Computed values

At the r2SCAN level, K2Zn(NH2)4 [P-1] shows an electron Fröhlich parameter α_e of 2.50, an electron-polaron binding energy E_b of 106 meV, an effective mass of the electron polaron of 0.73 m_e, a Frohlich coupling strength for holes of 5.42, a binding energy of the hole polaron of 238 meV and an average energy of the polar longitudinal-optic modes of 41 meV. According to r2SCAN, CuErBaS3 [Cmcm, no. 63] has an electron Fröhlich parameter α_e of 1.60, an electron-polaron binding energy E_b of 49 meV, an effective mass of the electron polaron of 0.79 m_e, a Frohlich coupling strength for holes of 1.95, a binding energy of the hole polaron of 60 meV and a hole polaron effective mass of 1.2 m_e. At the r2SCAN+rVV10 and r2SCAN level, TiAg2Cs2S4 [P42/mcm, no. 132] shows an electron Fröhlich parameter α_e of 2.22, an electron-polaron binding energy E_b of 44 meV, an effective mass of the electron polaron of 1.4 m_e, a Frohlich coupling strength for holes of 1.98, a binding energy of the hole polaron of 39 meV and a hole polaron effective mass of 0.96 m_e. According to r2SCAN, MgBiO3 [R3, no. 146] has an electron Fröhlich parameter α_e of 2.73, an electron-polaron binding energy E_b of 168 meV, an effective mass of the electron polaron of 2.5 m_e, a Frohlich coupling strength for holes of 4.12, a binding energy of the hole polaron of 258 meV and an average energy of the polar longitudinal-optic modes of 59 meV.